DFT results

Ca4Pd2Al3 [C2/m] by r²SCAN → elastic constant C46 -12.6 GPa
C15H9Br2NO3 [P-1] by r2SCAN + spin-orbit coupling → valence-band spin splitting 0.00 meV, VB spin-splitting coefficient α 0.00 eV Å, conduction band spin-splitting energy 0.00 meV, spin-splitting parameter α of the conduction band 0.00 eV Å
La2MgH8 [#71] by r2SCAN shifted to the HSE06 gap → calculated absorption edge offset above Eg 1.07 eV, E_onset (direct absorption, α = 10/μm) 3.26 eV, direct optical absorption coefficient α at λ = 589 nm 0.00 per μm, ideal solar conversion efficiency of a 0.5 micron thick PV cell without phonon-assisted absorption 1.7 %
Sr3AgSbO6 [#167], at a temperature of 600 K by r²SCAN → third- to second-order force ratio F3/F2 in percent at classical thermal displacements 23, percent of heat-carrying phonon scattering due to four-phonon processes 23, percentage of κ_lat carried by phonon coherences 39
cubic TiN(100)/tetragonal Ba4As2O(001) interface by r2SCAN+rVV10 → closest atomic contact across the interface 2.61 angstrom, interfacial dipole 0.835 eV
Sc2CuS [#63] by r²SCAN → mean atomic volume 17.7 A^3/atom
ScInTe3 [#36], Mg atom occupying a Sc lattice site (MgSc), in the growth limit that most favours this defect by r2SCAN+rVV10 with HSE06 band edges → E_form at the VBM (q = 0) 0.60 eV, E_form at the VBM (q = -1) 0.63 eV
Ca5Cu2Ga [#140] by r²SCAN → ħω_p 2.41 eV, r.m.s. Fermi speed 3.24 ×10⁵ m/s, bulk resistivity × electron mean free path 29.4 ×10⁻¹⁶ Ω m², lowest free-carrier plasma energy 2.38 eV, maximum plasma energy ħω_p 2.42 eV, ρ × λ (best axis) 28.4 ×10⁻¹⁶ Ω m²
InSbBr4 [#15] by r2SCAN+rVV10 → ΔHf -0.66 eV atom⁻¹
Cs2Li2PaSe4 [#12] by r2SCAN+rVV10 → elastic constant C44 12.2 GPa, elastic constant C55 17.0 GPa, elastic constant C66 24.2 GPa, elastic constant C15 0.4 GPa, elastic constant C25 0.2 GPa, elastic constant C35 3.7 GPa
Ca2DyTaO6 [#14] by r2SCANh (remark: 4f levels left out) → calculated minimum direct band gap 5.52 eV
Cu2MoO4 [Fddd], N on O's site by r2SCAN with HSE06 band edges → (-/0) defect level above the top of the valence band 0.90 eV, (-/0) defect level below the bottom of the conduction band 1.64 eV
S-phase MgCuAl2 by r²SCAN → elastic constant C11 154 GPa, elastic constant C12 34.6 GPa, elastic constant C13 71.3 GPa, elastic constant C22 169 GPa, elastic constant C23 53.2 GPa, elastic constant C33 144 GPa
LaGaTiO5 [#15], CB electrons by HSE06 + spin-orbit coupling → maximum power factor divided by relaxation time at room temperature 19 ×10¹⁰ W/(m K² s), maximum power factor divided by relaxation time at 600 K 42 ×10¹⁰ W/(m K² s), maximum power factor divided by relaxation time at 900 K 56 ×10¹⁰ W/(m K² s)
La2BiTe5 [#38] by r2SCAN+rVV10, with independent particles → Im(ñ) of the film at 365 nm 1.95, real part of the film's complex refractive index at 365 nm 2.60
hexagonal Ru2B3(10-12)/tetragonal BaWO4(101) interface by r2SCAN+rVV10 (remark: this method failed a lab check: work of separation) → work of separation per unit area 1.04 J/m^2